Calculated properties

| Compound | Symmetry | Case | Theory | (+3/+1) transition level above the valence band [eV] | (+3/+1) transition level below the conduction band [eV] | (+1/-1) transition level above the valence band [eV] | (+1/-1) transition level below the conduction band [eV] |
|---|---|---|---|---|---|---|---|
| 1T-SnSe2 | P-3m1 | As on Se's site | HSE06 | 0.84 | 0.46 | 0.90 | 0.41 |